Simulation summary

| compound | symmetry | case | method | remark | result |
|---|---|---|---|---|---|
| Zr5Ir | C2/m | - | r2SCAN meta-GGA | - | states at the Fermi level 1.13 per eV per atom |
| glassy SiMgOxNy (Si:Mg = 91:9, O:N = 18:82) | - | - | r2SCAN+rVV10 | a learned potential made the glass | harmonic heat capacity (500 K) 0.966 J/(g K); harmonic heat capacity (600 K) 1.04 J/(g K) |
| Sr3Au4Al2 | C2/m | (010) surface, 6.9 Å film | HISS | doubtful: it includes the strain energy of another functional's geometry | surface energy 0.86 J/m² |
| HfAgGe | I4/mmm | - | r2SCAN meta-GGA | - | calculated band gap 0.00 eV |
| Dion–Jacobson RbBiNb₂O₇ | - | - | HSE06 hybrid DFT | - | calculated least direct gap 4.17 eV; calculated band gap with spin-orbit coupling 3.88 eV; calculated least direct gap with spin-orbit coupling 4.16 eV |
| Gd₂O₂(CO₃) | Cmcm, #63 | - | HSE06 hybrid DFT | - | calculated least direct gap 5.84 eV; calculated band gap with spin-orbit coupling 5.81 eV |
| palmierite-type Sr₃V₂O₈ | - | V 2p core level, reference: vanadium, in space group 229 | r2SCAN meta-GGA | - | binding energy from the valence band top 514.04 eV; binding energy shift 1.94 eV; initial state part of the shift -0.34 eV; screening part of the shift 2.29 eV |
| PrErH₂Cl₄ | P6̄m2, #187 | Er-site vacancy | HSE06 hybrid DFT | further charges may be stable; 4f levels left out | transition level above valence band (+1/-1) 2.43 eV; transition level below conduction band (+1/-1) 2.57 eV |
| CuMnZrS₄ | Imma, #74 | - | PET-OMat-S (machine-learned potential) | - | volume 19.1 Å³ per atom |
| Heusler Fe₂MnSi | - | - | GGA-PBEsol | - | current weighted mean free path at 300 K 1.6 nm; size of the currents spin polarisation 0.0 % |
| CdZnTe₂(112) [zincblende (110)] covered by Fe₃Al₂Si₄(010) | - | - | r2SCAN+rVV10 | this method failed a lab check: work of separation | work of separation 1.28 J/m² |
| Ca4Zr3O10 | I4/mmm | - | MACE-MPA-0 (machine-learned potential) | - | formation energy -3.21 eV per atom |
| KIn₂AlCl₆ | P3̄m1, #164 | - | r2SCAN+rVV10 | - | field gradient Vzz (K) -2.37 ×10²¹ V/m²; field gradient's asymmetry (K) 0.00; quadrupole coupling size (K) 3.46 MHz; highest NQR line (K) 1.73 MHz; field gradient Vzz (In) -3.11 ×10²¹ V/m²; field gradient's asymmetry (In) 0.00 |
| Si₂N₂O(110) covered by Ta₂C(0001) | - | - | r2SCAN+rVV10 | - | shortest distance across 2.06 Å; interface dipole 0.856 eV |
| CoNiSi | Pnma | - | the RPA on formation and cohesion (on r2SCAN's orbitals) | - | cohesive energy by the RPA 4.64 eV per atom |
| Bi2ScCrO6 | P21/c | - | r2SCAN+U | - | energy above hull 34 meV/atom; density 8.22 g/cm³; formation energy with spin-orbit coupling -2.137 eV/atom |
| Cu₂TiSe₂Te | Imm2, #44 | under biaxial strain of +3% in the (001) plane, other dimensions fixed | r2SCANh | - | calculated band gap 1.12 eV |
| MnIr₂ | Cm, #8 | neutral Mn-site vacancy, μ_Mn at the Mn-rich limit | r2SCAN meta-GGA | - | formation energy 2.13 eV |
| ScPo | P6₃/mmc, #194 | - | GGA-PBEsol | - | density 7.83 g/cm³; energy above competing phases -14 meV/atom; states at Fermi level 0.84 per eV per atom |
| Ag₅TeO₆ | C2/m, #12 | - | r2SCAN meta-GGA | - | states at the Fermi level per eV per atom of its element (Ag 4d) 0.22; states at the Fermi level per eV per atom of its element (Te 5s) 0.003; states at the Fermi level per eV per atom of its element (Te 5p) 0.009; states at the Fermi level per eV per atom of its element (O 2p) 0.21 |
| C₈H₃₂Mg₂N₂O₂₄ | P1̄, #2 | - | r2SCAN meta-GGA | - | r2SCAN gap without the coupling 3.09 eV |
| LaPdCuSn₂(100) | P4/nmm, #129 | thickness t = 4.5 Å | rev-vdW-DF2 | - | calculated band gap 0.00 eV |
| FeSi-type CrGe | - | +0.75% strain applied along the [111] axis | r2SCAN meta-GGA | - | magnetic moment 0.98 μB per atom |
| ZnCd₄S₂Se₃ | R3m, #160 | biaxially strained by -2% in the (0001) plane | PET-OMAD-S (machine-learned potential) | - | volume 25.0 Å³ per atom |